First-principles data

According to r2SCAN+rVV10, tetragonal Ba$_6$Bi$_3$O$_2$ (space group I4/mmm) has a calculated density of 6.16 g cm⁻³, a formation energy ΔE$_{cp}$ relative to the most competing phases of 63 meV per atom, a cohesive energy of the solid of 4.18 eV/atom and a Fermi-level density of states of 0.54 per eV per atom.